Simulation summary

L12 Fe3Pd (space group Pm-3m) by DFT (r2SCAN) => magnetic moment per formula unit 9.12 μB
Na2CuO2 (space group Immm) by RPBE => net magnetic moment 0.00 μB per formula unit
IInO (space group Pmmn) by r2SCAN+rVV10 => magnetic moment per formula unit 0.00 μB
HgMnSSe (space group P3m1) by WC (remark: not the ground state) => total magnetic moment per formula unit 4.99 μB
orthorhombic Cu2GeS4Zn by r2SCAN+rVV10 => total spin moment per formula unit 0.00 μB
HgTe4Zn3 (space group P-4m2) by DFT (r2SCAN) => net magnetic moment per formula unit 0.00 μB
BaCoFe8Si4 (space group I4/mcm) by DFT (r2SCAN) (remark: the magnetic order is undecided) => total magnetic moment 22.74 μB per formula unit
CoCu2Ni (space group R-3m) by LAK (remark: another spin order may be lower) => total spin moment per formula unit 2.54 μB
Ni3Si (space group P63/mmc) by DFT (r2SCAN) => total magnetic moment 0.00 μB per formula unit
Be3CrSc2 (space group R-3m) by DFT (r2SCAN) => net magnetic moment per formula unit 0.00 μB
CdEu4STe4 (space group R3m) by LDA+U (remark: another spin order may be lower) => magnetic moment 28.0 μB/formula unit
GaHfN2 (space group Pm) by DFT (r2SCAN) => total magnetic moment 0.00 μB per formula unit
KCo4In2 (space group I4/mcm) by DFT (PBE) (remark: another spin order may be lower) => magnetic moment per formula unit 5.19 μB
SrCaZr2O6 (space group Pmc21) by DFT (r2SCAN) => net magnetic moment 0.00 μB/formula unit
TiBr2Cl (space group Ama2) by DFT (LDA) => magnetic moment 0.00 μB per formula unit
MoCo3 (space group Pmmn) by DFT (PBEsol) (remark: another spin order may be lower) => net moment per formula unit 1.20 μB
B4ScV (space group P6/mmm) by DFT (r2SCAN) => magnetic moment per formula unit 0.00 μB
O3VZn (space group Pnma) by HSEsol (remark: other calculations of this phase find no net moment) => total magnetic moment per formula unit 1.0 μB
FeMn2O6Ta (space group R3) by r2SCAN+U => magnetic moment 5.0 μB per formula unit
HfSeSi (space group P4/nmm) by r2SCAN+rVV10 => total magnetic moment per formula unit 0.00 μB
Er8BeAl7O24 (space group P1) by r2SCAN0 (remark: 4f moments left out; the magnetic order is undecided) => total magnetic moment 0.00 μB/formula unit
GaIr8Si3Zn4 (space group I4/mmm) by DFT (r2SCAN) => net moment 0.00 μB/formula unit
half-Heusler IrMnSb by DFT (r2SCAN) (remark: the magnetic order is undecided) => magnetic moment 3.44 μB per formula unit
MgN2Sn (space group Pmc2_1) by DFT (r2SCAN) => total magnetic moment per formula unit 0.00 μB
Ag2Cl6Sn (space group P-31c) by r2SCAN+rVV10 => net moment 0.00 μB/formula unit
CrNbSe4 (space group Cmmm) by DFT (PBE) (remark: another spin order may be lower) => total spin moment 2.69 μB per formula unit
Dy2MgS3 (space group P-3m1) by DFT (r2SCAN) (remark: another spin order may be lower) => net moment per formula unit 8.85 μB
Co2Fe6NiSi3 (space group Imm2) by optB88-vdW (remark: another spin order may be lower) => magnetic moment 14.79 μB per formula unit
S2Ti (space group R-3m) by HSE06+D3 => total magnetic moment 0.00 μB/formula unit
Co3Ni3V (space group P6_3/m) by DFT (r2SCAN) (remark: doubtful; another spin order may be lower) => net magnetic moment 5.49 μB per formula unit
Al2CsGe2Ir4 (space group P4/mmm) by DFT (r2SCAN) => net moment 0.00 μB per formula unit
Gd3Sn7 (space group Cmmm) by DFT (r2SCAN) (remark: other calculations of this phase find no net moment) => magnetic moment 21.25 μB/formula unit